Computed values

Q: What does DFT (r2SCAN) give for Mn substituting for Au in BaLaAuTe3 (Cmcm) (1 in 6)?
A: The substitution energy is 0.13 eV.

Q: What does DFT-PBEsol give for Mn substituting for Fe in FeCu4S4 (I-42m) (1 in 4)?
A: The substitution energy is -0.39 eV.

Q: What does DFT (r2SCAN) give for Sb substituting for Bi in a sheet of Pd5BiSe2 (1 in 4)?
A: The substitution energy is -0.58 eV.

Q: What does r2SCAN+SOC give for a Ge substitutional on Ir in tetragonal VIr (sublattice concentration 1/16)?
A: The substitution energy is 0.30 eV.

Q: What does HSE06+D3(BJ) give for a Sb substitutional on Se (next to 3 Hf) in Hf₂ZrS₄Se₂ (P3m1, No. 156) (sublattice concentration 1/8)?
A: The substitution energy is 2.91 eV.

Task: estimate the DFT-PBEsol result for Zr substituting for Hf in Hf2CSn (R-3m) (1 in 14).
Answer: substitution energy -0.12 eV

Task: estimate the hybrid DFT (HSE06) result for a P substitutional on N in CaCo₂Si₂N (I4/mmm, No. 139) (sublattice concentration 1/5) (remark: doubtful: it includes the strain energy of another functional's geometry).
Answer: substitution energy 2.13 eV

Q: What does SevenNet-l3i5 (machine-learned potential) give for a Mn substitutional on Cr in Hf-Nb-Cr compound HfNbCr₄ (F4̄3m, No. 216) (sublattice concentration 1/16)?
A: The substitution energy is -0.15 eV.